Computed values

| Compound | Space group | Method | Remark | Result |
|---|---|---|---|---|
| Ba3GaSb2O9 | P-3m1 | r2SCAN | - | unit cell volume (Z = 1) 206.8 Å³ |
| Sr2ScTaO6 | P21/c | r2SCAN | - | unit cell volume 261.8 Å³; number of formula units Z 2 |
| Ti2VC3 | Immm | HSE06 | - | unit cell volume (Z = 2) 113.9 Å³; volume per atom 9.488 Å³ |
| La2TiRuO6 | P2_1/c | r2SCAN | - | unit cell volume (20 atoms) 247.6 Å³ |
| yttrium disilicide | P6/mmm | PBE0 | - | unit cell volume 56.40 Å³; number of formula units Z 1 |
| Al3As2Sb | P3m1 | PET-OMat-S (machine-learned potential) | - | unit cell volume 154.1 Å³; number of formula units Z 1 |
| Al2VS4 | C2/m | r2SCAN | - | unit cell volume (Z = 2) 241.6 Å³ |
| Sb4Se3Te3 | Pm | MACE-MPA-0+D3(BJ) (machine-learned potential) | - | unit cell volume 604.0 Å³; number of formula units Z 2 |
| Ac3InS6 | Cmc21 | r2SCAN+rVV10 | - | unit cell volume 1166 Å³; number of atoms in the cell 40 |
| Nb5Fe | Cmmm | r2SCAN | - | unit cell volume (12 atoms) 199.5 Å³ |
| MnHfSb2 | P-3m1 | HSE12 | - | unit cell volume (Z = 1) 97.35 Å³ |
| Nb2Se3 | P2_1/m | r2SCAN | - | unit cell volume (Z = 2) 206.0 Å³ |
| TiVCo2 | P4/mmm | r2SCAN | - | unit cell volume (4 atoms) 50.72 Å³ |
| Mg4VO5 | R-3m | r2SCAN+U | - | unit cell volume (hexagonal axes, 120 atoms) 1135 Å³ |
| rutile VO2 | P42/mnm | CHGNet 0.3.0 (machine-learned potential) | doubtful: it relaxed to a cell whose proportions differ from the given one's by over 8% | unit cell volume (6 atoms) 61.79 Å³; volume per atom 10.30 Å³ |
| Sb3AlNAs3 | Cm | HSEsol | - | unit cell volume 386.6 Å³; number of formula units Z 2 |
| YbRuIrGe2 | I-4m2 | r2SCAN | - | unit cell volume 176.4 Å³; number of atoms in the cell 10 |
| hafnium(IV) silicate | I4_1/amd | HSE06 | - | unit cell volume (24 atoms) 258.9 Å³ |
| CsIBrF | I4/mmm | PET-MAD-S 1.6 (machine-learned potential) | - | unit cell volume 574.0 Å³; number of atoms in the cell 16; volume per atom 35.87 Å³ |
| Ca2Si | P4/nmm | r2SCAN | - | unit cell volume 173.2 Å³; number of formula units Z 2 |
| potassium antimony hexafluoride | R-3 | MS-B86bl | - | unit cell volume (hexagonal axes, 24 atoms) 441.5 Å³; volume per atom 18.40 Å³ |
| LaAuZn3 | I4mm | HSE06 | doubtful: it relaxed to a cell whose proportions differ from the given one's by over 8% | unit cell volume (Z = 2) 206.2 Å³ |
| Hf3Pd | Cmcm | r2SCAN | - | unit cell volume (16 atoms) 327.5 Å³ |
| TaNbN2 | P3m1 | PBE | - | unit cell volume (4 atoms) 52.88 Å³ |